Q: What does GGA-PBE give for Ho3Tl5 in Cmcm?
A: The unit-cell volume (Z = 4) is 863.4 Å³.

Task: estimate the LDA result for ZrReSi in P-62m.
Answer: unit-cell volume 140.2 Å³, number of atoms in the cell 9 and volume per atom 15.58 Å³